First-principles data

rigid-ion Morse (force field) gives MgZnO2 [I-42d] a cell volume of 190.2 Å³, a number of atoms in the cell of 16 and a volume per atom of 11.89 Å³. r2SCAN+rVV10 gives PbSbF5 [#44] a unit-cell volume of 223.7 Å³, a number of formula units Z of 2 and a volume per atom of 15.98 Å³. CHGNet 0.3.0 (machine-learned potential) gives URh2Ge2 [P4/nmm] (remark: not the ground state) a conventional cell volume of 178.3 Å³, a number of formula units Z of 2 and a volume per atom of 17.83 Å³. r2SCAN meta-GGA gives Os3Te [#194] a volume of the unit cell of 125.0 Å³ and a number of formula units Z of 2. PET-OMat-S (machine-learned potential) predicts that V2HfMoO8 [#35] (remark: doubtful: it relaxed to a cell whose proportions differ from the given one's by over 8%) has a unit cell volume of 271.7 Å³ and a number of formula units Z of 2. PET-OMAD-S (machine-learned potential) predicts that Ca2Zn2SiGe [#187] has a unit cell volume (6 atoms) of 123.9 Å³. r2SCAN+D3(BJ) predicts that Ag4Al3 [Cm] has a unit cell volume (Z = 2) of 225.4 Å³. DFT-LDA gives BiF3 (bismuth trifluoride) [#194] a unit-cell volume (8 atoms) of 100.8 Å³. DFT (PBE) predicts that cubic SrRuO3 [Pm-3m] (remark: not the ground state) has a unit cell volume of 62.67 Å³, a number of formula units Z of 1 and a volume per atom of 12.53 Å³. vdW-DF-C09 gives γ-MgH2 [Pbcn] a unit cell volume of 119.9 Å³, a number of formula units Z of 4 and a volume per atom of 9.993 Å³. HSE06 hybrid DFT predicts that Ag2CdSnSTe3 [#9] has a unit-cell volume (Z = 4) of 1010 Å³. r2SCAN+U+rVV10 predicts that Mo(OH)3 [#161] has a unit cell volume (hexagonal axes, 42 atoms) of 361.6 Å³ and a volume per atom of 8.610 Å³. r2SCAN meta-GGA gives LiNbO2 [P63/mmc] a conventional cell volume of 76.16 Å³ and a number of formula units Z of 2. r2SCAN meta-GGA gives orthorhombic MnAl6 a unit-cell volume of 425.0 Å³ and a number of formula units Z of 4. DFT (PBEsol) predicts that HfSiC2 [P63mc] has a conventional cell volume of 104.2 Å³ and a number of atoms in the cell of 8. DFT (PBEsol) predicts that RuCu2Al [#216] has a volume of the conventional unit cell of 199.2 Å³, a number of atoms in the cell of 16 and a volume per atom of 12.45 Å³. r2SCAN+D3 gives RbOH·H2O [#8] a unit cell volume (Z = 2) of 136.2 Å³. r2SCAN+rVV10 gives CsPtBr3 [#12] a unit-cell volume (Z = 4) of 704.0 Å³ and a volume per atom of 35.20 Å³. r2SCAN meta-GGA predicts that HoPtGa [#62] has a volume of the conventional unit cell (12 atoms) of 229.4 Å³. DFT (PBEsol) gives Ti2VTa2C5 [#8] a cell volume V (20 atoms) of 202.2 Å³. rev-vdW-DF2 predicts that HfNbTi2O8 [#47] has a volume of the unit cell of 136.7 Å³ and a number of atoms in the cell of 12. DFT (PBE) gives pyrite-type CdSe2 a conventional cell volume (12 atoms) of 307.1 Å³ and a volume per atom of 25.59 Å³. vdW-DF-cx gives Ni3Zn3In2 [#25] a volume of the unit cell of 114.6 Å³ and a number of formula units Z of 1. r2SCAN meta-GGA predicts that Ti2NbPt3 [Imma] has a unit-cell volume of 374.8 Å³, a number of atoms in the cell of 24 and a volume per atom of 15.62 Å³. DFT (PBE) gives Ga4AlSb5 [#160] a unit-cell volume (hexagonal axes) of 902.7 Å³ and a number of atoms in the cell of 30. vdW-DF-C09 gives Pt3Pd [#139] a conventional cell volume (Z = 2) of 119.5 Å³ and a volume per atom of 14.94 Å³. MS1 predicts that LuCuS2 [#113] has a cell volume (Z = 2) of 155.5 Å³. r2SCAN+rVV10 gives PdPtBr4 [#2] a volume of the unit cell (12 atoms) of 322.7 Å³. r2SCAN meta-GGA gives Ca5Ni [#62] a unit cell volume of 832.6 Å³ and a number of formula units Z of 4. SOGGA predicts that Pd2Au5AgHg [#8] has a unit-cell volume (18 atoms) of 295.8 Å³ and a volume per atom of 16.43 Å³. r2SCANh gives B3C2N3 [#44] a unit cell volume (Z = 2) of 149.4 Å³. Stillinger-Weber (force field) gives CdZn2SeTe2 [#119] a unit cell volume of 337.5 Å³ and a number of formula units Z of 2.